- InRe<sub>3</sub>N<sub>6</sub> in P6<sub>3</sub>22, #182: r2SCAN meta-GGA crystallographic density D<sub>x</sub> 10.66 g/cm3, energy above the lowest-energy combination of other phases -89 meV/atom, E<sub>coh</sub> 5.48 eV per atom
- Mg<sub>2</sub>SnGeN<sub>4</sub> in Pmn2<sub>1</sub>, #31: r2SCAN meta-GGA crystallographic density D<sub>x</sub> 4.82 g/cm3, energy above the lowest-energy combination of other phases 19 meV/atom, E<sub>coh</sub> 4.31 eV per atom
- La<sub>0.64</sub>Si<sub>0.36</sub>O<sub>1.37</sub>N<sub>0.21</sub> glass: a learned potential dens. 5.224 g/cm3, number density 65.462 atoms/nm³, mean cation coordination number 5.985
- Zr<sub>4</sub>ON<sub>3</sub> in Pm-3m, #221: r2SCAN meta-GGA crystallographic density D<sub>x</sub> 7.30 g/cm3, energy above the lowest-energy combination of other phases 114 meV/atom, E<sub>coh</sub> 7.07 eV per atom, total DOS at the Fermi energy 0.36 per eV per atom
- KPtCu in P4/nmm, #129: r2SCAN+rVV10 crystallographic density D<sub>x</sub> 7.11 g/cm3, energy above the lowest-energy combination of other phases 323 meV/atom, E<sub>coh</sub> 3.56 eV per atom, total DOS at the Fermi energy 0.42 per eV per atom
- Ge<sub>20</sub>Te<sub>52</sub>S<sub>28</sub> glass (at.%): r2SCAN+rVV10 (remark: a learned potential made the glass) mass density ρ<sub>m</sub> 4.61 g/cm3
- GeCr2VSe4S2 in P1: DFT (PBEsol) crystallographic density D<sub>x</sub> 5.344 g/cm3, average nearest-neighbor distance 2.411 angstrom, unit cell dimension a 6.256 angstrom, b 6.260 angstrom, c lattice constant 6.585 angstrom, average bond length from Se to its 4 closest atoms 2.526 angstrom
- Pb<sub>15</sub>TiO<sub>17</sub> in Pmm2, #25: r2SCAN+rVV10 crystallographic density D<sub>x</sub> 9.25 g/cm3, energy above the lowest-energy combination of other phases 5 meV/atom, E<sub>coh</sub> 4.49 eV per atom
- vacancy-ordered double perovskite Cs2WCl6 in Fm-3m: r2SCAN meta-GGA crystallographic density D<sub>x</sub> 3.93 g/cm3, energy above the lowest-energy combination of other phases -53 meV/atom, E<sub>coh</sub> 3.61 eV per atom
- amorphous Nb61Ti39 oxide: r2SCAN+rVV10 (remark: a learned potential made the glass) mass density ρ<sub>m</sub> 4.30 g/cm3
- Ti<sub>2</sub>TcNi<sub>2</sub>Ga in P-3m1, #164: r2SCAN meta-GGA crystallographic density D<sub>x</sub> 7.92 g/cm3, energy above the lowest-energy combination of other phases -6 meV/atom, E<sub>coh</sub> 5.19 eV per atom, total DOS at the Fermi energy 0.49 per eV per atom
- (B<sub>2</sub>O<sub>3</sub>)<sub>0.301</sub>(Al<sub>2</sub>O<sub>3</sub>)<sub>0.236</sub>(CaO)<sub>0.374</sub>(Na<sub>2</sub>O)<sub>0.089</sub> glass: r2SCAN+rVV10 (remark: a learned potential made the glass) dens. 2.590 g/cm3, elastic modulus 64.541 GPa, mean cation coordination number 4.408, average bond distance 1.961 angstrom, formation energy per atom -2.939 eV per atom
- Ge2S3Se in P-3m1: r2SCAN+D3(BJ) crystallographic density D<sub>x</sub> 4.315 g/cm3, average nearest-neighbor distance 2.431 angstrom, unit cell dimension a 6.907 angstrom, c lattice constant 5.969 angstrom, average distance from the Ge site to its 6 nearest neighbors 2.440 angstrom
- TiPdIn in P6<sub>3</sub>/mmc, #194: r2SCAN meta-GGA crystallographic density D<sub>x</sub> 8.57 g/cm3
- YAuZn<sub>11</sub> in C2/m, #12: r2SCAN meta-GGA crystallographic density D<sub>x</sub> 8.28 g/cm3, energy above the lowest-energy combination of other phases 21 meV/atom, E<sub>coh</sub> 2.06 eV per atom, total DOS at the Fermi energy 0.25 per eV per atom
- Mg<sub>3</sub>Pd<sub>4</sub>Cu in R-3m, #166: r2SCAN meta-GGA (remark: elastically unstable) crystallographic density D<sub>x</sub> 7.83 g/cm3
- Sc<sub>4</sub>Pd<sub>2</sub>In<sub>5</sub> in P2/m, #10: r2SCAN meta-GGA crystallographic density D<sub>x</sub> 6.84 g/cm3, energy above the lowest-energy combination of other phases 34 meV/atom, E<sub>coh</sub> 3.96 eV per atom, total DOS at the Fermi energy 0.58 per eV per atom
- AlTiS<sub>3</sub> in C2/m, #12: r2SCAN+U+rVV10 crystallographic density D<sub>x</sub> 3.06 g/cm3, energy above the lowest-energy combination of other phases 14 meV/atom
- Co(CO<sub>3</sub>)F in C2/c, #15: r2SCAN+U+rVV10 crystallographic density D<sub>x</sub> 3.67 g/cm3, energy above the lowest-energy combination of other phases 172 meV/atom
- Mn<sub>4</sub>N<sub>3</sub> in I4/mmm, #139: r2SCAN meta-GGA crystallographic density D<sub>x</sub> 6.14 g/cm3, energy above the lowest-energy combination of other phases 27 meV/atom, E<sub>coh</sub> 4.46 eV per atom, total DOS at the Fermi energy 0.34 per eV per atom
- Sc4Cr2O9 in P-3c1: r2SCAN+U crystallographic density D<sub>x</sub> 4.29 g/cm3
- TiNbSbO<sub>6</sub> in P2<sub>1</sub>/c, #14: r2SCAN meta-GGA crystallographic density D<sub>x</sub> 5.36 g/cm3, energy above the lowest-energy combination of other phases 9 meV/atom, E<sub>coh</sub> 6.05 eV per atom
- eta-Hf3N2 in R-3m: r2SCAN meta-GGA crystallographic density D<sub>x</sub> 13.50 g/cm3, energy above the lowest-energy combination of other phases -28 meV/atom, E<sub>coh</sub> 7.34 eV per atom, total DOS at the Fermi energy 0.25 per eV per atom
- HfO<sub>2</sub>–Al<sub>2</sub>O<sub>3</sub> glass (86.4 mol% HfO<sub>2</sub>, 13.6 mol% Al<sub>2</sub>O<sub>3</sub>): r2SCAN+rVV10 (remark: a learned potential made the glass) dens. 8.272 g/cm3, elastic modulus 148.617 GPa, mean cation coordination number 6.010, average bond distance 2.055 angstrom, formation energy per atom -3.613 eV per atom
- Si<sub>0.6</sub>La<sub>0.25</sub>Al<sub>0.15</sub>O<sub>0.75</sub>N<sub>0.7</sub> glass: r2SCAN+rVV10 (remark: a learned potential made the glass) dens. 4.039 g/cm3, elastic modulus 128.187 GPa, mean cation coordination number 4.793, average bond distance 2.043 angstrom, formation energy per atom -2.277 eV per atom
- K<sub>3</sub>VO<sub>4</sub> in P2<sub>1</sub>3, #198: r2SCAN meta-GGA crystallographic density D<sub>x</sub> 2.73 g/cm3, energy above the lowest-energy combination of other phases 17 meV/atom, E<sub>coh</sub> 4.68 eV per atom
- Y<sub>2</sub>Bi<sub>2</sub>O in C2/m, #12: r2SCAN+rVV10 crystallographic density D<sub>x</sub> 7.97 g/cm3, energy above the lowest-energy combination of other phases 94 meV/atom, E<sub>coh</sub> 5.18 eV per atom, total DOS at the Fermi energy 0.22 per eV per atom
- WReAl<sub>2</sub>B<sub>2</sub> in Amm2, #38: r2SCAN meta-GGA crystallographic density D<sub>x</sub> 10.88 g/cm3, energy above the lowest-energy combination of other phases 138 meV/atom, E<sub>coh</sub> 6.10 eV per atom, total DOS at the Fermi energy 0.26 per eV per atom
- V<sub>5</sub>Ge<sub>3</sub> in P6<sub>3</sub>/mcm, #193: r2SCAN meta-GGA crystallographic density D<sub>x</sub> 6.85 g/cm3, energy above the lowest-energy combination of other phases 39 meV/atom, E<sub>coh</sub> 4.76 eV per atom, total DOS at the Fermi energy 0.69 per eV per atom
- Ni<sub>72</sub>Ta<sub>23</sub>P<sub>5</sub> glass (at.%): r2SCAN meta-GGA (remark: a learned potential made the glass) dens. 11.593 g/cm3, formation energy per atom -0.205 eV per atom
- V<sub>3</sub>CrGa<sub>2</sub>N<sub>2</sub> in P3m1, #156: r2SCAN meta-GGA crystallographic density D<sub>x</sub> 6.62 g/cm3, energy above the lowest-energy combination of other phases 47 meV/atom, E<sub>coh</sub> 4.85 eV per atom, total DOS at the Fermi energy 0.52 per eV per atom
- Ge<sub>30</sub>As<sub>13</sub>Se<sub>26</sub>S<sub>31</sub> glass (at.%): r2SCAN+rVV10 (remark: a learned potential made the glass) dens. 3.747 g/cm3, elastic modulus 21.799 GPa, mean coordination 2.707, average bond distance 2.338 angstrom, formation energy per atom -0.178 eV per atom